Computed values

compound; symmetry; functional; remark; result
Ga2Al2GeO8; C2/m; hybrid DFT (HSE06); -; "volume of the conventional unit cell 266.5 Å³; number of atoms in the cell 26"
Hf6NO; P3; DFT (r2SCAN); -; "volume of the conventional unit cell 413.8 Å³; number of atoms in the cell 24"
AuAgLi2; Fm-3m; DFT (LDA); -; "volume of the conventional unit cell 224.8 Å³; number of formula units Z 4"
HfZrNb2O8; C222; DFT (PBE); -; "volume of the conventional unit cell 334.0 Å³; number of atoms in the cell 24"
Cs2RbIF6; P-1; DFT (r2SCAN); -; "volume of the conventional unit cell 231.3 Å³; number of atoms in the cell 10"
NdCd; Pm-3m; DFT (r2SCAN); doubtful: the cells may be in different spin or electronic states, so their differences needn't come from the stated change; "volume of the conventional unit cell 60.16 Å³; number of formula units Z 1"
LaRhNiGa2; I-4m2; DFT (PBEsol); -; "volume of the conventional unit cell (10 atoms) 177.0 Å³; volume per atom 17.70 Å³"
hexagonal delafossite CuScO2; -; DFT (PBEsol); -; "volume of the conventional unit cell 100.3 Å³; number of atoms in the cell 8"